Computed values

La4RhIn12 [Im-3m, cubic] | DFT-r2SCAN | reflectance (450 nm) 62 % | reflectance (550 nm) 65 % | reflectance (633 nm) 65 % | reflectance (650 nm) 65 %
Be4ZnCdSe6 [P1, triclinic] | DFT-HSE06 | calculated band gap 3.48 eV
CaMg4In5 [P4/mmm, tetragonal] | DFT-r2SCAN | colour CIELAB (L*) 89 | colour CIELAB (a*) 1 | colour CIELAB (b*) 1 | colour CIELAB (C*) 2
PbMg3SeTe3 [Pmm2, orthorhombic] | DFT-r2SCAN | lattice constant a 4.655 Å | lattice constant b 9.094 Å | lattice constant c 6.622 Å | density 4.394 g/cm³ | mean distance to the nearest neighbour 2.734 Å
Fe8Co2Ni [C2/m, monoclinic] | DFT-r2SCAN | bulk modulus 189 GPa
In2Al4P5Bi [P3m1, trigonal] | DFT-r2SCAN (remark: doubtful: the gap is so narrow that the bands may be crossed or inverted) | calculated smallest direct gap 0.270 eV
K3AlS3 [C2/m, monoclinic] | r2SCAN+rVV10 | field gradient Vzz (Al) 2.08 ×10²¹ V/m² | field gradient's asymmetry (Al) 0.63 | quadrupole coupling size (Al) 7.36 MHz | highest NQR line (Al) 2.07 MHz
ordered Si0.75Ge0.25O2 [C2, monoclinic] | PET-OMAD-S (machine-learned potential) | volume 14.7 Å³/atom
HfO2 (210) (Pca21)/monoclinic Ta2O5 (100) | r2SCAN+rVV10 | work of separation 2.05 J/m² | shortest distance across 1.99 Å | interface dipole -0.57 eV
MgNiGeO4 [Imma, orthorhombic] | r2SCAN+U | bulk modulus 192 GPa
GdScO2 [R-3m] | r2SCAN shifted to the HSE06 gap | refractive index at 589 nm (across c) 1.89 | refractive index at 589 nm (along c) 2.78
Tl2Ag2PaSe4 [C2/m, monoclinic] | r2SCAN+rVV10 shifted to the HSE06 gap | refractive index at 589 nm (at 5° from a) 2.96 | refractive index at 589 nm (nearly perpendicular to the ac plane) 3.00 | refractive index at 589 nm (nearly perpendicular to the ab plane) 3.10
SrNbO3 [R-3c, rhombohedral] | DFT-HSE06 | calculated band gap 0.00 eV
Li2MnUSe4 [P2/m] | DFT-r2SCAN | electron effective mass 4.40 m_e
monoclinic wolframite-type CuWO4 [P2/c], +2% biaxial strain in the (010) plane | vdW-DF-cx (remark: not the ground state; doubtful: the run may have ended in a false, metastable or unconverged electronic or spin state) | magnetic moment 0.00 μB/atom
Rb2CrI5 [Cm, monoclinic] | r2SCAN+U+rVV10 | hole mass (along b) 0.80 m_e | hole mass (at 3° from a) 1.1 m_e | hole mass (at 3° from the normal to the ab plane) 1.1 m_e
BaDy2PdO5 [P4/mbm], N on O's site, site 8k at 0.36 0.86 0.26 | r2SCAN with HSE06 band edges | emission width at 300 K (electron capture at charge 0) 0.51 eV
MgSiB [R3m, rhombohedral] | DFT-r2SCAN | field gradient Vzz (Mg) -0.74 ×10²¹ V/m² | field gradient's asymmetry (Mg) 0.01 | quadrupole coupling size (Mg) 3.58 MHz | highest NQR line (Mg) 1.07 MHz | field gradient Vzz (Si) 2.71 ×10²¹ V/m² | field gradient's asymmetry (Si) 0.00
CsInVCl6(11-20) [P312, trigonal], film 6.5 angstroms in thickness | DFT (LDA) (remark: not the ground state) | largest spin moment on one atom 2.918 μB
Li2TeCl6 [P-31m, trigonal] | r2SCAN+rVV10 | electron density of states mass 1.5 m_e | effective density of conduction states at 300 K 4.5e+19 per cm³ | distance to the next conduction band 0.17 eV | hole mass 1.8 m_e | hole density of states mass 1.9 m_e | effective density of valence states at 300 K 6.3e+19 per cm³
BaMgHgF6 [Imma, orthorhombic] | DFT-r2SCAN | electrons per atom (filled shells, Ba 5p) 6.0 | band centre from the valence band top (filled shells, Ba 5p) -9.09 eV | electrons per atom (filled shells, Hg 5d) 9.9 | band centre from the valence band top (filled shells, Hg 5d) -3.58 eV | electrons per atom (filled shells, F 2p) 5.8 | band centre from the valence band top (filled shells, F 2p) -1.76 eV
BaPb [P63/mmc, hexagonal] | DFT-r2SCAN | volume 45.8 Å³/atom
KInP2S7 [C2, monoclinic] | DFT-r2SCAN | strongest Raman line 397 cm-1 | strongest Raman line percent of area 18 | strongest Raman line efficiency 440 ×10⁻⁹ per cm per sr | total Raman efficiency 2500 ×10⁻⁹ per cm per sr | mean electronic permittivity 4.51
La8SnSb3Te4 [R-3m, rhombohedral], neutral lanthanum monovacancy (VLa) (next to 3 Sb and 3 Te), 32-atom cell, chemical potentials of the pure elements | r2SCAN+D3(BJ)-ATM | formation energy 3.28 eV